Calculated properties

Within r²SCAN+rVV10, C6H38B2MgN18 in R-3, rhombohedral is found to have a mean Bader charge (Mg) of 1.75 e, a mean Bader charge (B) of 1.76 e, a mean Bader charge (C) of 1.70 e, a mean Bader charge (N) of -1.32 e and a mean Bader charge (H) of 0.22 e. Ba5V3O12Cl in P63/m was studied in r2SCAN meta-GGA, where its mean Bader charge (Ba) equals 1.64 e, its mean Bader charge (V) equals 2.22 e, its mean Bader charge (O) equals -1.17 e and its mean Bader charge (Cl) equals -0.82 e. Within r2SCAN meta-GGA, YCr6Ge6 in Amm2, orthorhombic is found to have a mean Bader charge (Y) of 1.64 e, a mean Bader charge (Cr) of 0.50 e and a mean Bader charge (Ge) of -0.78 e. Within r2SCAN meta-GGA, Sc3Rh2Ge4 in C2/m, monoclinic is found to have a mean Bader charge (Sc) of 1.57 e, a mean Bader charge (Rh) of -0.96 e and a mean Bader charge (Ge) of -0.70 e. Within r2SCAN meta-GGA, Y4AuTe in Pnma, orthorhombic is found to have a mean Bader charge (Y) of 1.15 e, a mean Bader charge (Au) of -2.75 e and a mean Bader charge (Te) of -1.84 e. Within r2SCAN meta-GGA, CaPdPtIn5 in Imm2, orthorhombic is found to have a mean Bader charge (Ca) of 1.46 e, a mean Bader charge (Pd) of -1.03 e, a mean Bader charge (Pt) of -1.47 e and a mean Bader charge (In) of 0.21 e. Ba3Bi4O in P21/c, monoclinic was studied in r²SCAN+rVV10, where its mean Bader charge (Ba) equals 1.34 e, its mean Bader charge (Bi) equals -0.64 e and its mean Bader charge (O) equals -1.43 e. Within r²SCAN+U, In2AlMoO6 in R3 is found to have a mean Bader charge (In) of 1.95 e, a mean Bader charge (Al) of 2.59 e, a mean Bader charge (Mo) of 1.94 e and a mean Bader charge (O) of -1.40 e. C16H28N2O5 in P1, triclinic was studied in r²SCAN+rVV10, where its mean Bader charge (C) equals 0.40 e, its mean Bader charge (H) equals 0.08 e, its mean Bader charge (O) equals -1.20 e and its mean Bader charge (N) equals -1.29 e. CaLa5In3 in P-62m, hexagonal was studied in r2SCAN meta-GGA, where its mean Bader charge (Ca) equals 1.20 e, its mean Bader charge (La) equals 0.92 e and its mean Bader charge (In) equals -1.93 e. Cs2RuCl4F2 in I4/mmm, tetragonal was studied in r²SCAN+rVV10, where its mean Bader charge (Cs) equals 0.89 e, its mean Bader charge (Ru) equals 1.71 e, its mean Bader charge (Cl) equals -0.56 e and its mean Bader charge (F) equals -0.64 e. Ti5PdPt2 in P-4m2 was studied in r2SCAN meta-GGA, where its mean Bader charge (Ti) equals 1.13 e, its mean Bader charge (Pd) equals -1.10 e and its mean Bader charge (Pt) equals -2.27 e. Within r2SCAN meta-GGA, ScMg2ZrCu2Au2 in P-4m2 is found to have a mean Bader charge (Sc) of 1.59 e, a mean Bader charge (Mg) of 1.58 e, a mean Bader charge (Zr) of 1.58 e, a mean Bader charge (Cu) of -1.03 e and a mean Bader charge (Au) of -2.13 e. Within r2SCAN meta-GGA, Ti5Fe4Al in P4/mmm, tetragonal is found to have a mean Bader charge (Ti) of 1.16 e, a mean Bader charge (Fe) of -1.26 e and a mean Bader charge (Al) of -0.77 e. Within r2SCAN meta-GGA, MgZrZnGa in Pmmm is found to have a mean Bader charge (Mg) of 1.50 e, a mean Bader charge (Zr) of 1.03 e, a mean Bader charge (Zn) of -1.13 e and a mean Bader charge (Ga) of -1.40 e. Within r2SCAN meta-GGA, La4Al2O9 in P21/c is found to have a mean Bader charge (La) of 2.17 e, a mean Bader charge (Al) of 2.55 e and a mean Bader charge (O) of -1.53 e. Within r2SCAN meta-GGA, CaNbF6 in C2 is found to have a mean Bader charge (Ca) of 1.72 e, a mean Bader charge (Nb) of 2.75 e and a mean Bader charge (F) of -0.74 e. Li8PoO6 in R-3, rhombohedral was studied in r2SCAN meta-GGA, where its mean Bader charge (Li) equals 0.88 e, its mean Bader charge (Po) equals 2.26 e and its mean Bader charge (O) equals -1.55 e. SrCoZn2Ga in P4/mmm, tetragonal was studied in r2SCAN meta-GGA, where its mean Bader charge (Sr) equals 1.37 e, its mean Bader charge (Co) equals -0.67 e, its mean Bader charge (Zn) equals -0.21 e and its mean Bader charge (Ga) equals -0.26 e. Within r2SCAN meta-GGA, Mg2AgAl3 in P63/mmc is found to have a mean Bader charge (Mg) of 1.55 e, a mean Bader charge (Ag) of -2.43 e and a mean Bader charge (Al) of -0.22 e. La3Au4Ge4 in C2/m, monoclinic was studied in r2SCAN meta-GGA, where its mean Bader charge (La) equals 1.63 e, its mean Bader charge (Au) equals -0.93 e and its mean Bader charge (Ge) equals -0.29 e. C19H12ClN3O in P-1, triclinic was studied in r²SCAN+rVV10, where its mean Bader charge (C) equals 0.22 e, its mean Bader charge (H) equals 0.09 e, its mean Bader charge (O) equals -1.19 e, its mean Bader charge (N) equals -1.29 e and its mean Bader charge (Cl) equals -0.27 e. Within r2SCAN meta-GGA, K2Y(CO3)(PO4) in P21/m, monoclinic is found to have a mean Bader charge (K) of 0.89 e, a mean Bader charge (Y) of 2.31 e, a mean Bader charge (C) of 2.35 e, a mean Bader charge (P) of 3.87 e and a mean Bader charge (O) of -1.47 e. Within r²SCAN+rVV10, KAc2PaSe6 in R3, rhombohedral is found to have a mean Bader charge (K) of 0.80 e, a mean Bader charge (Ac) of 2.05 e, a mean Bader charge (Pa) of 2.20 e and a mean Bader charge (Se) of -1.18 e.